Simulation summary

According to r2SCANh, NaY3SiS7 in P63 has a cell volume V of 490.1 Å³, a number of atoms in the cell of 24 and a volume per atom of 20.42 Å³.

According to r2SCAN+rVV10, BeO4W in I-4 has a cell volume V (Z = 2) of 214.4 Å³.

According to DFT-r2SCAN, Ni4O16TaW3 in P2 has a cell volume V (Z = 1) of 252.5 Å³ and a volume per atom of 10.52 Å³.

According to DFT-r2SCAN, NNiY in P4_2/mmc has a cell volume V (Z = 2) of 85.92 Å³.

At the r2SCAN+rVV10 level, CsIn14Ni12Rb in P-3m1 shows a cell volume V of 1122 Å³ and a number of formula units Z of 2.

According to DFT-PBEsol, CoMn4PdV6 in I4/mmm has a cell volume V of 286.0 Å³ and a number of formula units Z of 2.

At the DFT-PBEsol level, Ag in Fm-3m shows a cell volume V (4 atoms) of 66.59 Å³.

At the DFT (LDA) level, Fe2IrPd3Ni2 in Pmmm shows a cell volume V (Z = 1) of 99.92 Å³.

At the rev-vdW-DF2 level, B2 RuTi in Pm-3m shows a cell volume V of 28.95 Å³, a number of formula units Z of 1 and a volume per atom of 14.47 Å³.

According to mBEEF, AgAlSeTe in Cc has a cell volume V (16 atoms) of 442.2 Å³ and a volume per atom of 27.64 Å³.

At the DFT-r2SCAN level, Mg2Ni3O6 in C2/m shows a cell volume V (Z = 2) of 211.4 Å³.

According to DFT (LDA), HgPb2S3 in Immm has a cell volume V of 276.0 Å³ and a number of atoms in the cell of 12.